DFT results

We ran HSE06+D3(BJ) on C5H5ClIN (space group P21/m) and found that its calculated lowest direct bandgap is 3.105 eV.
We ran DD-RSH-CAM on CaSnCl4 (space group C2/m) and found that its calculated lowest direct bandgap is 5.000 eV.
When RbKNaSb (110) (space group F-43m) (8.6 Å film) is calculated with TASK, the calculated lowest direct bandgap is 1.272 eV.
We ran AM05 on ZnMg3S3Se (space group R3m) (+1.5% biaxial strain in the (11-20) plane, other dimensions held) and found that its calculated lowest direct bandgap is 2.057 eV.
We ran LC-ωPBE on Li3LaBi2 (space group P-3m1) and found that its calculated lowest direct bandgap is 4.978 eV.
We ran B3LYP on Mg2AsP7 (space group P1) (-3% uniaxial strain along [001], other dimensions held) and found that its calculated lowest direct bandgap is 1.656 eV.
We ran HSE06 hybrid DFT on Rb2PdO2 (space group Immm) and found that its calculated lowest direct bandgap is 3.216 eV.
We ran revM06 on InGa2Sb3 (space group Cmc2_1) and found that its calculated lowest direct bandgap is 1.634 eV.